Calculated properties

Formula & Space group & Method & Result \\
\hline
W2S3Se & P3m1 & GFN1-xTB (tight binding) & cell volume 104.6 Å³; number of formula units Z 1 \\
CuC$_2$N$_3$ & No. 63 & r2SCAN+rVV10 & cell volume 304.6 Å³; number of formula units Z 4 \\
ordered Sn$_{0.5}$Si$_{0.5}$O$_2$ & No. 3 & PET-OMAD-S+D3(BJ) (machine-learned potential) & cell volume 239.0 Å³; number of atoms in the cell 18; volume per atom 13.28 Å³ \\
NiCoSi$_2$ & No. 4 & PBE & cell volume 88.97 Å³; number of formula units Z 2 \\
Bi$_2$Ta$_4$Hf$_2$Na & No. 139 & r2SCAN & cell volume 397.3 Å³; number of atoms in the cell 18; volume per atom 22.07 Å³ \\
δ-TiH2 & Fm-3m & LDA & cell volume 81.90 Å³; number of formula units Z 4 \\
Ni6PtO8 & Fm-3m & r2SCAN & cell volume 589.2 Å³; number of formula units Z 4; volume per atom 9.820 Å³ \\
NiCoAs & No. 216 & PBEsol & cell volume 152.9 Å³; number of atoms in the cell 12 \\
MoTaCN & No. 160 & PBE & cell volume (hexagonal axes, 12 atoms) 130.2 Å³ \\
Zr$_2$CaO$_2$ & No. 166 & r2SCAN & cell volume (hexagonal axes) 225.6 Å³; number of atoms in the cell 15 \\
La3Pd4 & R-3 & r2SCAN & cell volume (hexagonal axes, Z = 6) 987.4 Å³; volume per atom 23.51 Å³ \\
Cd$_2$SSe & No. 115 & PBEsol & cell volume 105.0 Å³; number of formula units Z 1 \\
La$_2$SrS$_2$F$_4$ & No. 139 & r2SCAN & cell volume (Z = 2) 325.8 Å³ \\
CsH$_2$N & No. 1 & r2SCAN & cell volume 76.64 Å³; number of atoms in the cell 4 \\
Ti$_3$HfO$_8$ & No. 65 & r2SCAN & cell volume 230.3 Å³; number of formula units Z 2; volume per atom 9.596 Å³ \\
InCoRuSc & No. 216 & PET-OMat-S (machine-learned potential) & cell volume 256.5 Å³; number of atoms in the cell 16 \\